We ran DFT-LDA on SrAg2Pt (Cmcm) and found that its cell volume (Z = 4) is 329.8 Å³ and its volume per atom is 20.61 Å³.
When Mg6SnAl (P4/mmm) is calculated with optB88-vdW, the cell volume (Z = 1) is 173.0 Å³.
When MgCd2Be2Te5 (I-4m2) is calculated with PET-MAD-S 1.6 (machine-learned potential), the cell volume is 588.8 Å³ and the number of atoms in the cell is 20.
When BaSrBi6 (P4/mmm) is calculated with GGA-PBEsol, the cell volume is 255.1 Å³, the number of formula units Z is 1 and the volume per atom is 31.89 Å³.
When Cu2PbSiSe4 (I-4) is calculated with GGA-PBE, the cell volume (Z = 2) is 406.1 Å³.
When zhangpeishanite (BaFCl) is calculated with GGA-PBE, the cell volume is 145.1 Å³ and the number of atoms in the cell is 6.
When PdSb2 (C2/c) is calculated with optB88-vdW, the cell volume (Z = 4) is 323.7 Å³.
We ran r2SCAN+D4 on MgO (F-43m) and found that its cell volume is 94.04 Å³ and its number of atoms in the cell is 8.
We ran GGA-PBE on NaHg2 (P6/mmm) and found that its cell volume is 77.39 Å³ and its number of formula units Z is 1.
We ran rev-vdW-DF2 on Hf2SnSe6 (C2/m) and found that its cell volume (18 atoms) is 471.3 Å³ and its volume per atom is 26.18 Å³.
We ran GGA-PBEsol on RuFe2Al3 (P4/mmm) and found that its cell volume is 72.80 Å³, its number of formula units Z is 1 and its volume per atom is 12.13 Å³.
We ran GGA-PBE on LiMnNiGe (F-43m) and found that its cell volume is 199.7 Å³, its number of atoms in the cell is 16 and its volume per atom is 12.48 Å³.
When RhIrSb (Pnma) is calculated with r²SCAN, the cell volume is 193.8 Å³ and the number of formula units Z is 4.
When Cs2InYBr6 (Fm-3m) is calculated with MACE-MPA-0 (machine-learned potential), the cell volume (40 atoms) is 1757 Å³.
When La2ScAlO6 (Fm-3m) is calculated with GGA-PBEsol, the cell volume (40 atoms) is 471.6 Å³.
When chalcopyrite BeSiAs2 is calculated with SevenNet-l3i5 (machine-learned potential), the cell volume is 309.6 Å³ and the number of formula units Z is 4.
When LiAcNp2N4 (Cmcm) is calculated with r²SCAN, the cell volume (32 atoms) is 477.1 Å³.
We ran r2SCAN+rVV10 on HfOsAs (P31m) and found that its cell volume (9 atoms) is 145.3 Å³.
When Ca2Zn3SeS4 (I-4m2) is calculated with HSE, the cell volume (20 atoms) is 490.2 Å³ and the volume per atom is 24.51 Å³.
When CeAgAuGa2 (P4/nmm) is calculated with SevenNet-0 (machine-learned potential), the cell volume is 211.1 Å³, the number of atoms in the cell is 10 and the volume per atom is 21.11 Å³.
We ran r²SCAN on Li3TaO4 (Pmn2_1) and found that its cell volume (Z = 2) is 178.6 Å³.
When Ca4Cl5F3 (P-43m) is calculated with DFT-LDA, the cell volume is 234.5 Å³, the number of atoms in the cell is 12 and the volume per atom is 19.54 Å³.
We ran r2SCAN+rVV10 on 2H-LiTaS2 and found that its cell volume (Z = 2) is 124.4 Å³ and its volume per atom is 15.55 Å³.
We ran DFT-LDA on RbNaRuF6 (P312) and found that its cell volume is 152.0 Å³ and its number of formula units Z is 1.
When YGaC (Cmcm) is calculated with r2SCAN+rVV10, the cell volume (Z = 4) is 190.3 Å³ and the volume per atom is 15.86 Å³.
We ran r2SCAN+rVV10 on Y4GeTe4 (C2/m) and found that its cell volume is 562.0 Å³ and its number of atoms in the cell is 18.
When NaAuO2 (Cmcm) is calculated with r2SCAN+rVV10, the cell volume (16 atoms) is 226.7 Å³.
We ran GGA-PBEsol on Pd5Si2 (C2/c) and found that its cell volume (28 atoms) is 402.1 Å³ and its volume per atom is 14.36 Å³.
We ran GGA-PBEsol on Rb2Na2Au2SbP (Pm) and found that its cell volume is 226.0 Å³ and its number of atoms in the cell is 8.
When Ti2FeAl3 (R-3m) is calculated with GGA-PBEsol, the cell volume (hexagonal axes, Z = 3) is 263.0 Å³.
We ran SevenNet-0 (machine-learned potential) on L12 FeNi3 (Pm-3m) and found that its cell volume (Z = 1) is 44.16 Å³.
When Ca3CoRhO6 (C2/c) is calculated with r2SCAN+U, the cell volume is 522.3 Å³, the number of atoms in the cell is 44 and the volume per atom is 11.87 Å³.